We ran r²SCAN on Ca$_{2}$MgZn$_{2}$ (Immm, orthorhombic) and found that its hull distance is 12 meV per atom, its atomisation energy per atom is 1.99 eV atom⁻¹, its DOS at the Fermi level is 0.51 per eV per atom, its bare Sommerfeld coefficient is 6.05 mJ/(mol K²) and its density is 3.13 g/cm^3. When ScPd$_{5}$Sb (P4/mmm, tetragonal) is calculated with r²SCAN, the hull distance is 0.0 meV per atom, the atomisation energy per atom is 4.58 eV atom⁻¹, the DOS at the Fermi level is 0.21 per eV per atom, the bare Sommerfeld coefficient is 3.43 mJ/(mol K²), the density is 9.67 g/cm^3 and the formation energy per atom including spin-orbit coupling is -0.707 eV atom⁻¹. We ran r²SCAN on MnTi$_{2}$S$_{4}$ (C2/m, monoclinic) and found that its hull distance is 5 meV per atom, its atomisation energy per atom is 4.97 eV atom⁻¹, its DOS at the Fermi level is 0.25 per eV per atom, its bare Sommerfeld coefficient is 4.06 mJ/(mol K²) and its density is 3.73 g/cm^3. When Ba$_{5}$Pd$_{2}$Bi (I4/mcm, tetragonal) is calculated with r²SCAN, the hull distance is 37 meV per atom, the atomisation energy per atom is 3.25 eV atom⁻¹, the DOS at the Fermi level is 0.85 per eV per atom, the bare Sommerfeld coefficient is 16.00 mJ/(mol K²), the density is 6.02 g/cm^3 and the formation energy per atom including spin-orbit coupling is -0.661 eV atom⁻¹. We ran r²SCAN on Sc$_{5}$Zn$_{2}$Sb (I4/mcm, tetragonal) and found that its hull distance is 15 meV per atom, its atomisation energy per atom is 3.74 eV atom⁻¹, its DOS at the Fermi level is 0.70 per eV per atom, its bare Sommerfeld coefficient is 13.28 mJ/(mol K²), its density is 4.68 g/cm^3 and its formation energy per atom including spin-orbit coupling is -0.534 eV atom⁻¹. When Sc$_{4}$Rh$_{5}$Ga (P4/mmm, tetragonal) is calculated with r²SCAN, the hull distance is 45 meV per atom, the atomisation energy per atom is 5.63 eV atom⁻¹, the DOS at the Fermi level is 0.24 per eV per atom, the bare Sommerfeld coefficient is 5.7 mJ/(mol K²) and the density is 7.98 g/cm^3. We ran r²SCAN on TaRuIrZn (F-43m) and found that its hull distance is 0.0 meV per atom, its atomisation energy per atom is 6.30 eV atom⁻¹, its DOS at the Fermi level is 0.06 per eV per atom, its bare Sommerfeld coefficient is 0.60 mJ/(mol K²), its density is 15.32 g/cm^3 and its formation energy per atom including spin-orbit coupling is -0.593 eV atom⁻¹. When TiPdCuAu (I-4m2) is calculated with r²SCAN, the hull distance is 84 meV per atom, the atomisation energy per atom is 4.41 eV atom⁻¹, the DOS at the Fermi level is 0.50 per eV per atom, the bare Sommerfeld coefficient is 4.68 mJ/(mol K²), the density is 11.63 g/cm^3 and the formation energy per atom including spin-orbit coupling is -0.405 eV atom⁻¹. When Mn$_{3}$NiRh$_{12}$ (P4/mmm, tetragonal) is calculated with r²SCAN, the hull distance is 21 meV per atom, the atomisation energy per atom is 5.13 eV atom⁻¹, the DOS at the Fermi level is 1.10 per eV per atom, the bare Sommerfeld coefficient is 41.6 mJ/(mol K²) and the density is 11.16 g/cm^3. We ran r2SCAN+rVV10 on EuGa$_{2}$Te$_{4}$ (Cccm, orthorhombic) and found that its hull distance is 0.0 meV per atom, its atomisation energy per atom is 3.49 eV atom⁻¹, its DOS at the Fermi level is 0.23 per eV per atom, its bare Sommerfeld coefficient is 3.78 mJ/(mol K²), its density is 5.97 g/cm^3 and its formation energy per atom including spin-orbit coupling is -0.842 eV atom⁻¹. When MnCo (Cmmm, orthorhombic) is calculated with r²SCAN, the hull distance is 81 meV per atom, the atomisation energy per atom is 4.09 eV atom⁻¹, the DOS at the Fermi level is 0.71 per eV per atom, the bare Sommerfeld coefficient is 3.34 mJ/(mol K²) and the density is 7.98 g/cm^3. We ran r²SCAN on Y3Rh2Au3 (P-62m) and found that its hull distance is 0.0 meV per atom, its atomisation energy per atom is 5.07 eV atom⁻¹, its DOS at the Fermi level is 0.45 per eV per atom, its bare Sommerfeld coefficient is 8.48 mJ/(mol K²), its density is 10.68 g/cm^3 and its formation energy per atom including spin-orbit coupling is -0.889 eV atom⁻¹. We ran r²SCAN on VW$_{2}$B$_{2}$ (P4/mbm, tetragonal) and found that its hull distance is 0.0 meV per atom, its atomisation energy per atom is 7.16 eV atom⁻¹, its DOS at the Fermi level is 0.41 per eV per atom, its bare Sommerfeld coefficient is 4.85 mJ/(mol K²), its density is 13.52 g/cm^3 and its formation energy per atom including spin-orbit coupling is -0.541 eV atom⁻¹. We ran r²SCAN on Sr2RuAgN (P4/mmm) and found that its hull distance is 38 meV per atom, its atomisation energy per atom is 3.93 eV atom⁻¹, its DOS at the Fermi level is 0.37 per eV per atom, its bare Sommerfeld coefficient is 4.35 mJ/(mol K²) and its density is 5.93 g/cm^3. When La$_{2}$PdCu$_{3}$P$_{4}$ (P$\bar{4}$m2, tetragonal) is calculated with r²SCAN, the hull distance is 31 meV per atom, the atomisation energy per atom is 4.59 eV atom⁻¹, the DOS at the Fermi level is 0.30 per eV per atom, the bare Sommerfeld coefficient is 7.2 mJ/(mol K²) and the density is 6.81 g/cm^3. We ran r2SCAN+rVV10 on BaScAs (P4/nmm) and found that its hull distance is 27 meV per atom, its atomisation energy per atom is 4.28 eV atom⁻¹, its DOS at the Fermi level is 0.73 per eV per atom, its bare Sommerfeld coefficient is 5.13 mJ/(mol K²) and its density is 4.31 g/cm^3.